r2SCAN+rVV10 shifted to the HSE06 gap run on MgCd5P2Cl6 (P-3m1) finished: refractive index at 589 nm (across c) = 2.16, refractive index at 589 nm (along c) = 2.24
DFT-PBEsol run on Ga2Al3N5 (R3m) finished: volume = 10.8 Å³/atom
DFT-r2SCAN run on Ta2CuGa3 (P6_3/mmc) finished: reflectance (450 nm) = 49 %, reflectance (550 nm) = 52 %, reflectance (633 nm) = 50 %, reflectance (650 nm) = 50 %
DFT-r2SCAN run on ScMnCoC2 (I-4m2) (remark: metallic, and in good metals electrons carry most of the heat) finished: bulk over shear modulus = 1.75, longitudinal sound speed = 7.05 km/s, transverse sound speed = 4.01 km/s, mean sound speed = 4.46 km/s, Debye temperature = 610 K, minimum lattice thermal conductivity = 1.8 W/(m K)
DFT-HSE06 run on Na3Li3MnCl8 (R-3m) finished: calculated least direct gap = 5.61 eV
DFT-HSE06 run on GeSn6C (R3m) finished: density of states within about 0.2 eV of the Fermi level = 0.215 states/eV per atom
HISS run on CuAlTe2 (I-42d) finished: calculated band gap by HISS = 2.60 eV, calculated excess of the least direct gap over the band gap by HISS = 0.02 eV; vs experiment: band gap 2.06 eV (approximate)
DFT-r2SCAN run on SrS2 (I4/mcm), at a pressure of 4.5 GPa finished: lowest optical phonon at the zone centre (negative if imaginary) = 80.26 cm⁻¹, mean lattice thermal conductivity at 300 K = 7.283 W/(m K), lattice thermal conductivity across the c axis at 300 K = 7.261 W/(m K), lattice thermal conductivity along the c axis at 300 K = 7.326 W/(m K), mean lattice thermal conductivity at 300 K with a single isotope of each element = 7.344 W/(m K)
DFT (LDA) run on Cu5Al (Cmmm), keeping the Ni5Al lattice finished: density of states within about 0.2 eV of the Fermi level = 0.281 states/eV per atom
DFT-HSE06 run on Zr2WO4(PO4)2 (Pbcn), fluorine substitutional on oxygen (FO), on the 8d position, fractional coordinates 0.03, 0.17, 0.42 (remark: further charges may be stable) finished: transition level above valence band (+1/-1) = 4.49 eV, transition level below conduction band (+1/-1) = 0.78 eV
r2SCAN+rVV10 run on Ba4Te3S (Pmmm) finished: mean phonon frequency (Ba) = 82 cm-1, mean phonon frequency (Te) = 87 cm-1, mean phonon frequency (S) = 141 cm-1
DFT-HSE06 run on P2-NaCoO2 (P63/mmc) finished: calculated band gap = 4.04 eV